Simulation summary

[r2SCAN meta-GGA] YScPdPt in Amm2: unscreened Drude ħω_p = 4.29 eV, smallest principal Drude plasma energy ħω_p = 3.24 eV, lowest plasmon frequency = 11.71 eV, plasmonic quality factor −ε_1/ε_2 at 633 nm = 0.06, total solar absorptance of an opaque surface = 44 %, daylight transmission at 10 nm thickness = 30 %